DFT results

Calculations on the SiGe(110) (F-43m)/InGaP2(100) (P-4m2) [zincblende (110)] interface with r²SCAN+rVV10 with HSE06 band edges (remark: not checked against measurements) yield a valence-band edge of SiGe above that of InGaP2 of 0.59 eV and a conduction-band edge of SiGe above that of InGaP2 of -0.18 eV.
With r²SCAN+rVV10 with dielectric-dependent hybrid r²SCAN band edges, we obtain for F-43m GaP(110) on I-42d CuGaS2(110) a valence-band edge of GaP above that of CuGaS2 of 0.18 eV.
With r²SCAN+rVV10 with HSE06 band edges, we obtain for Fddd Sc2Te3(001) on Pbam PbZrO3(100) a valence-band edge of Sc2Te3 above that of PbZrO3 of 1.38 eV and a conduction-band edge of Sc2Te3 above that of PbZrO3 of -1.83 eV.
Calculations on I-42d AgInS2(110) on I-42d ZnSnP2(110) with r²SCAN+rVV10 with HSE06 band edges (remark: not checked against measurements) yield a valence-band edge of AgInS2 above that of ZnSnP2 of -0.51 eV and a conduction-band edge of AgInS2 above that of ZnSnP2 of -0.78 eV.
Calculations on the SrGd2O4(100) (Pnma)/BiPO4(0001) (P3121) interface with r²SCAN+rVV10 with HSE06 band edges (remark: 4f levels left out) yield a valence-band edge of SrGd2O4 above that of BiPO4 of 0.78 eV.
Calculations on the Ba3P4(110) (Fdd2)/InN(11-20) (P63mc) interface with r²SCAN+rVV10 with HSE06 band edges yield a valence-band edge of Ba3P4 above that of InN of 0.930 eV and a conduction-band edge of Ba3P4 above that of InN of 1.32 eV.
With r²SCAN+rVV10 with HSE06 band edges, we obtain for the NaF(100) (Fm-3m)/PbS(100) (Fm-3m) interface, lattice match 2 a valence-band edge of NaF above that of PbS of -4.54 eV and a conduction-band edge of NaF above that of PbS of 3.86 eV.
With r²SCAN+rVV10 with HSE06 band edges, we obtain for the SiC(110) (F-43m)/CdZnTe2(112) (P-4m2) [zincblende (110)] interface a valence-band edge of SiC above that of CdZnTe2 of -1.10 eV and a conduction-band edge of SiC above that of CdZnTe2 of -0.408 eV.
With r²SCAN+rVV10 with HSE06 band edges, we obtain for the Mg2Ge(110) (Fm-3m)/YScO3(100) (Pnma) interface a valence-band edge of Mg2Ge above that of YScO3 of 4.16 eV and a conduction-band edge of Mg2Ge above that of YScO3 of -1.73 eV.
With r²SCAN+rVV10, we obtain for the MgGeAs2(100) (I-42d)/ZnGeAs2(100) (I-42d) interface, lattice match 2 (remark: not checked against measurements) a valence-band edge of MgGeAs2 above that of ZnGeAs2 of -0.41 eV and a conduction-band edge of MgGeAs2 above that of ZnGeAs2 of 0.22 eV.
With r²SCAN+rVV10 with HSE06 band edges, we obtain for the CuAlSe2(101) (I-42d)/CdSe(11-20) (P63mc) interface a valence-band edge of CuAlSe2 above that of CdSe of 0.386 eV and a conduction-band edge of CuAlSe2 above that of CdSe of 1.24 eV.
Calculations on the InSe(0001) (P-6m2)/LaVO4(010) (P21/c) interface with r²SCAN+rVV10 with HSE06 band edges yield a valence-band edge of InSe above that of LaVO4 of 2.59 eV and a conduction-band edge of InSe above that of LaVO4 of -1.43 eV.
With r²SCAN+rVV10 with HSE06 band edges, we obtain for the ScNbO4(110) (P2/c)/GeTe(11-20) (R3m) interface a valence-band edge of ScNbO4 above that of GeTe of -4.00 eV and a conduction-band edge of ScNbO4 above that of GeTe of 0.43 eV.
Calculations on the 4H SiC(10-10)/ZnSiN2(100) (Pna21) interface, lattice match 2 with r²SCAN+rVV10 with HSE06 band edges yield a valence-band edge of SiC above that of ZnSiN2 of 0.0916 eV and a conduction-band edge of SiC above that of ZnSiN2 of -1.65 eV.
With r²SCAN+rVV10 with HSE06 band edges, we obtain for the CsS(101) (Immm)/MgH2(110) (P42/mnm) interface a valence-band edge of CsS above that of MgH2 of 1.18 eV and a conduction-band edge of CsS above that of MgH2 of -0.993 eV.
With r²SCAN+rVV10 with HSE06 band edges, we obtain for the CaF2(111) (Fm-3m)/KPrTe2(0001) (R-3m) interface (remark: 4f levels left out) a valence-band edge of CaF2 above that of KPrTe2 of -6.90 eV and a conduction-band edge of CaF2 above that of KPrTe2 of 0.988 eV.